DFT results

[r2SCAN+rVV10] GaSb3Se6 (P2_1/m, no. 11): E_form = -0.35 eV/atom
[HSE06 hybrid DFT] WNi3 (I4/mmm), (100) surface, 5.3 Å film: density of states within about 0.2 eV of the Fermi energy = 0.638 states/eV per atom
[DFT (PBEsol)] TiV3B4 (Pmm2): net magnetization = 0.00 Bohr magnetons per atom
[r2SCAN meta-GGA] CaCu2O2 (Pnma, no. 62): E_form = -1.56 eV/atom
[r2SCAN+rVV10] Sr5Ag2Bi5 (C2/m): partial DOS of Sr 4d states at E_F per eV and Sr atom = 0.24, partial DOS of Ag 4d states at E_F per eV and Ag atom = 0.036, partial DOS of Bi 6s states at E_F per eV and Bi atom = 0.012, partial DOS of Bi 6p states at E_F per eV and Bi atom = 0.51
[DFT (PBEsol)] Cs2MnSnTe4 (Fddd, no. 70), (001) facet, thickness t = 19.0 Å: E_vac − E_VBM = 4.13 eV
[HSE06 hybrid DFT] GeH2SI2 (Cmc2_1, no. 36): calculated VBM–CBM gap = 1.98 eV
[DFT (PBEsol)] CrB-type YGe: calculated VBM–CBM gap = 0.00 eV [experiment: band gap 0 eV (metallic, no gap)]
[DFT (PBEsol)] Fe4CoGa5 (P4/mmm, no. 123), +1% (001) biaxial strain: net magnetization = 0.25 Bohr magnetons per atom
[r2SCAN+U+rVV10] CsMgMn2Cl8 (P-3, no. 147): calculated VBM–CBM gap = 0.00 eV
[r2SCAN with HSE06 band edges] 3R-silver gallium oxide, C substituting for O (remark: further charges may be stable): (4+/3+) level's depth below the conduction band minimum = 1.67 eV, (+/0) level relative to the valence band maximum = 0.79 eV, (+/0) level's depth below the conduction band minimum = 1.23 eV
[r2SCAN + spin-orbit coupling] BiInSe2 (R3m, no. 160) (remark: The undoped crystal's own electrons and holes change the coefficient by 10 μV/K or more up to 10¹⁸ per cm³ at 300 K, up to 10¹⁹ at 600 K and up to 10²⁰ at 900 K, and the second set's often at heavier doping and lower temperature too. Those values hang on the gap, and on giving electrons and holes the same relaxation time. r2SCAN usually makes a gap too narrow. HSE06 gives these bands a gap of 0.20 eV): intrinsic S at 300 K = 5 μV K⁻¹, intrinsic S at 600 K = 28 μV K⁻¹, intrinsic S at 900 K = 32 μV K⁻¹
[r2SCAN+rVV10] La2MgBi (P4/mmm, no. 123): volume = 31.5 Å^3/atom
[r2SCAN+rVV10] C4H9NO4S (Pc, no. 7): calculated E_g^dir = 4.57 eV
[r2SCAN+rVV10] Cs3YTh2Te6 (C2/m, no. 12): DOS at E_F with SOC = 0.52 per eV per atom
[r2SCAN meta-GGA] CsNbB2O6 (Pmn2_1, no. 31): VB1–VB2 splitting = 0.00 eV
[HSE06 hybrid DFT] LiTaO2 (P6_3/mmc, no. 194), F substituting for O (remark: further charges may be stable): (+/-) level relative to the valence band maximum = 1.48 eV, (+/-) level's depth below the conduction band minimum = 1.22 eV
[r2SCAN meta-GGA] BaCuIn3 (I4mm, no. 107): wavelength at the reflectance minimum = 540 nm, reflectivity at the dip = 52 %
[r2SCAN meta-GGA] ZnScInS3 (Cmcm, no. 63): stiffness matrix element C11 = 96.1 GPa, stiffness matrix element C12 = 20.3 GPa, stiffness matrix element C13 = 17.9 GPa, stiffness matrix element C22 = 47.1 GPa, stiffness matrix element C23 = 12.0 GPa, stiffness matrix element C33 = 99.6 GPa
[optPBE-vdW] Pb3SnS2Se2 (Cmmm, no. 65): lowest optical phonon frequency at Γ (imaginary shown as negative) = -77.26 cm-1
[HSE06 hybrid DFT] Sn2SeS3 (Pm, no. 6): calculated E_g^dir = 1.92 eV, calculated band gap in the presence of spin-orbit coupling = 1.75 eV, calculated E_g^dir (with SOC) = 1.89 eV
[r2SCAN meta-GGA] LaHfIr2Zn (I-4m2, no. 119): color coordinate L* = 77, redness (a*) = 0.00, CIE b* = 2, chroma C* = 2
[r2SCAN meta-GGA] KLiCeO3 (P2_1/m, no. 11): E_above_hull = 38 meV per atom, cohesive energy E_c = 5.20 eV/atom, calculated density = 4.01 g/cc
[r2SCAN meta-GGA] Mo3S2Se4, nanosheet (remark: doubtful): CBM depth below vacuum = 3.93 eV
[r2SCAN+rVV10] TaMo4Se10 (P1, no. 1): stiffness matrix element C24 = -2.1 GPa, stiffness matrix element C25 = 1.8 GPa, stiffness matrix element C26 = -0.6 GPa, stiffness matrix element C34 = -30.2 GPa, stiffness matrix element C35 = -2.8 GPa, stiffness matrix element C36 = -3.1 GPa
[HSE06 hybrid DFT] Ba2MgAs2 (Cmc2_1, no. 36), Co substituting for Mg: (0/-) level relative to the valence band maximum = 1.01 eV, (0/-) level's depth below the conduction band minimum = 0.45 eV
[DFT (PBEsol)] CsNa2PSe4 (I-42m, no. 121) (remark: without LO-TO splitting): highest optical phonon frequency at Γ = 417 cm-1
[r2SCAN meta-GGA] LiYHfS4 (Imma, no. 74): closest Li–S contact distance = 2.43 angstrom, closest Hf–S contact distance = 2.54 angstrom, closest Y–S contact distance = 2.71 angstrom
[r2SCAN meta-GGA] Si0.64Y0.36O1.661N0.106 glass (remark: a learned potential made the glass): E_form = -3.106 eV/atom
[PBE0+SOC] SrBi2O4 (C2/m, no. 12), +0.75% (100) biaxial strain: calculated minimum direct band gap = 4.346 eV
[r2SCAN meta-GGA] Ti3Ru4Al (Pmmm, no. 47): real part of the dielectric function at 633 nm = 22, imaginary permittivity ε″ at 633 nm = 32
[r2SCAN+rVV10] tetragonal Ta3B2 (111) on a cubic CsCl (110) substrate: shortest distance across the interface = 2.60 angstrom, interfacial dipole energy = 3.83 eV